DFT results

RbKSnSe2S (P-1) | r2SCAN+rVV10 | field gradient Vzz (Rb) -3.02 ×10²¹ V/m² | field gradient's asymmetry (Rb) 0.90 | quadrupole coupling size (Rb) 9.76 MHz | highest NQR line (Rb) 5.50 MHz | field gradient Vzz (K) 0.65 ×10²¹ V/m² | field gradient's asymmetry (K) 0.76
Mn$_2$CoInN (P4/mmm) | r²SCAN | field gradient Vzz (Mn) -7.88 ×10²¹ V/m² | field gradient's asymmetry (Mn) 0.17 | quadrupole coupling size (Mn) 62.8 MHz | highest NQR line (Mn) 18.7 MHz | field gradient Vzz (Co) -5.59 ×10²¹ V/m² | field gradient's asymmetry (Co) 0.62
Ti$_3$Ag (P4/nmm) | r²SCAN | field gradient Vzz (Ag) -1.25 ×10²¹ V/m² | field gradient's asymmetry (Ag) 0.00
CaPt$_4$Bi$_{12}$ (Im$\bar{3}$) | r2SCAN+rVV10 | field gradient Vzz (Ca) 0.00 ×10²¹ V/m² | field gradient Vzz (Bi) -10.5 ×10²¹ V/m² | field gradient's asymmetry (Bi) 0.73 | quadrupole coupling size (Bi) 107 MHz | highest NQR line (Bi) 17.1 MHz
Y$_2$Rh$_5$Ge$_2$Bi (P4/mbm) | r²SCAN | field gradient Vzz (Y) 4.01 ×10²¹ V/m² | field gradient's asymmetry (Y) 0.93 | field gradient Vzz (Ge) -5.18 ×10²¹ V/m² | field gradient's asymmetry (Ge) 0.24 | quadrupole coupling size (Ge) 24.6 MHz | highest NQR line (Ge) 4.08 MHz
NaAgFeCl5 (C2/c) | r2SCAN+U+rVV10 | field gradient Vzz (Fe) 1.52 ×10²¹ V/m² | field gradient's asymmetry (Fe) 0.70
Ag5PTe6 (C2/m) | r2SCAN+rVV10 | field gradient Vzz (P) 0.33 ×10²¹ V/m² | field gradient's asymmetry (P) 0.27
RaH2SiP4O14 (P-1) | r²SCAN | field gradient Vzz (Ra) 32.7 ×10²¹ V/m² | field gradient's asymmetry (Ra) 0.49 | field gradient Vzz (H) 2.28 ×10²¹ V/m² | field gradient's asymmetry (H) 0.11 | quadrupole coupling size (H) 0.157 MHz | highest NQR line (H) 0.123 MHz
LaLuNi$_2$Al$_4$ (Amm2) | r²SCAN | field gradient Vzz (La) 11.2 ×10²¹ V/m² | field gradient's asymmetry (La) 0.85 | quadrupole coupling size (La) 55.7 MHz | highest NQR line (La) 11.0 MHz | field gradient Vzz (Lu) -20.3 ×10²¹ V/m² | field gradient's asymmetry (Lu) 0.67
NaMgAlH$_6$ (P4$_2$nm) | r²SCAN | field gradient Vzz (Na) 0.43 ×10²¹ V/m² | field gradient's asymmetry (Na) 0.66 | quadrupole coupling size (Na) 1.08 MHz | highest NQR line (Na) 0.581 MHz | field gradient Vzz (Mg) 0.41 ×10²¹ V/m² | field gradient's asymmetry (Mg) 0.11
BaMg$_5$ (P6/mmm) | r²SCAN | field gradient Vzz (Ba) -1.48 ×10²¹ V/m² | field gradient's asymmetry (Ba) 0.00 | quadrupole coupling size (Ba) 8.46 MHz | highest NQR line (Ba) 4.23 MHz
CrTeSe4 (C2/m) | r2SCAN+rVV10 | field gradient Vzz (Cr) 1.68 ×10²¹ V/m² | field gradient's asymmetry (Cr) 0.06 | quadrupole coupling size (Cr) 6.08 MHz | highest NQR line (Cr) 3.04 MHz | field gradient Vzz (Te) 6.63 ×10²¹ V/m² | field gradient's asymmetry (Te) 0.78